Calculated properties

r2SCAN+D3(BJ) gives HfSnVS6 in P312 a spin polarization near E_F of 96.18 % and a max. atomic spin moment m_s of 1.172 μ_B.